Computed values

r2SCAN+SOC predicts that CoSi3P3 (space group P21) has a valence spin splitting of 16 meV and a conduction spin splitting of 9 meV.
r2SCAN+SOC gives monoclinic AlAsFNaO₄ (space group C2/c, monoclinic) a valence spin splitting of 0.00 meV, a valence spin splitting coefficient α of 0.00 eV Å, a conduction spin splitting of 0.00 meV and a conduction spin splitting coefficient α of 0.00 eV Å.
r2SCAN+SOC gives trigonal Ba₁₀O₂₄P₆S (space group P3̄, trigonal) a valence spin splitting of 0.00 meV, a valence spin splitting coefficient α of 0.00 eV Å, a conduction spin splitting of 0.00 meV and a conduction spin splitting coefficient α of 0.00 eV Å.
r2SCAN+SOC gives triclinic C₁₂H₂₁NO₄ (space group P1, triclinic) a valence spin splitting of 0.00 meV and a conduction spin splitting of 0.00 meV.
r2SCAN+SOC predicts that cubic BiNa₃O₃ (space group I4̄3m, cubic) has a valence spin splitting of 0.00 meV and a conduction spin splitting of 0.00 meV.
r2SCAN+SOC predicts that tetragonal CaMoO₄ (space group I4₁/amd, tetragonal) has a valence spin splitting of 0.00 meV, a valence spin splitting coefficient α of 0.00 eV Å, a conduction spin splitting of 0.00 meV and a conduction spin splitting coefficient α of 0.00 eV Å.
r2SCAN+SOC predicts that rhombohedral ordered MgBr₀.₅Cl₁.₅ (space group R3̄m, rhombohedral) has a valence spin splitting of 0.00 meV, a valence spin splitting coefficient α of 0.00 eV Å, a conduction spin splitting of 0.00 meV and a conduction spin splitting coefficient α of 0.00 eV Å.
r2SCAN+SOC predicts that orthorhombic H₄MgSr (space group Cmc2₁, orthorhombic) has a valence spin splitting of 0.00 meV and a conduction spin splitting of 3 meV.
r2SCAN+SOC gives triclinic C₁₂H₁₄MgN₄O₁₀ (space group P1̄, triclinic) a valence spin splitting of 0.00 meV, a valence spin splitting coefficient α of 0.00 eV Å, a conduction spin splitting of 0.00 meV and a conduction spin splitting coefficient α of 0.00 eV Å.
r2SCAN+SOC predicts that LaCuTeS (space group R-3m) has a valence spin splitting of 0.00 meV, a valence spin splitting coefficient α of 0.00 eV Å, a conduction spin splitting of 0.00 meV and a conduction spin splitting coefficient α of 0.00 eV Å.
r2SCAN+SOC gives orthorhombic LaO₄P (space group Cmcm, orthorhombic) a valence spin splitting of 0.00 meV, a valence spin splitting coefficient α of 0.00 eV Å, a conduction spin splitting of 0.00 meV and a conduction spin splitting coefficient α of 0.00 eV Å.
r2SCAN+SOC predicts that monoclinic As₃Bi₂K₃O₁₂ (space group C2/c, monoclinic) has a valence spin splitting of 0.00 meV, a valence spin splitting coefficient α of 0.00 eV Å, a conduction spin splitting of 0.00 meV and a conduction spin splitting coefficient α of 0.00 eV Å.
r2SCAN+SOC predicts that cubic F₆TiZn (space group Fm3̄m, cubic) has a valence spin splitting of 0.00 meV, a valence spin splitting coefficient α of 0.00 eV Å, a conduction spin splitting of 0.00 meV and a conduction spin splitting coefficient α of 0.00 eV Å.
r2SCAN+SOC predicts that Mg7SBr12 (space group R-3) has a valence spin splitting of 0.00 meV, a valence spin splitting coefficient α of 0.00 eV Å, a conduction spin splitting of 0.00 meV and a conduction spin splitting coefficient α of 0.00 eV Å.
r2SCAN+SOC gives Li2SrTa2O7 (space group I4/mmm) a valence spin splitting of 0.00 meV, a valence spin splitting coefficient α of 0.00 eV Å, a conduction spin splitting of 0.00 meV and a conduction spin splitting coefficient α of 0.00 eV Å.
r2SCAN+SOC gives orthorhombic AgBr₄NaPb (space group Imma, orthorhombic) a valence spin splitting of 0.00 meV, a valence spin splitting coefficient α of 0.00 eV Å, a conduction spin splitting of 0.00 meV and a conduction spin splitting coefficient α of 0.00 eV Å.
r2SCAN+SOC predicts that C12H21ClO3Sn2 (space group P-1) has a valence spin splitting of 0.00 meV, a valence spin splitting coefficient α of 0.00 eV Å, a conduction spin splitting of 0.00 meV and a conduction spin splitting coefficient α of 0.00 eV Å.
r2SCAN+SOC predicts that tetragonal O₆Sr₃Y₂ (space group I4/mmm, tetragonal) has a valence spin splitting of 0.00 meV, a valence spin splitting coefficient α of 0.00 eV Å, a conduction spin splitting of 0.00 meV and a conduction spin splitting coefficient α of 0.00 eV Å.